formula	symmetry	system	theory	theoretical band-gap energy [eV]
Rb2Co2NiS4	#69	(110) face, 9.8 Å thick film	r2SCAN+rVV10	0.3